Computed values

When Ga2Ti [I41/amd, tetragonal] is calculated with r²SCAN, the unit cell volume is 369.4 Å³ and the number of atoms in the cell is 24.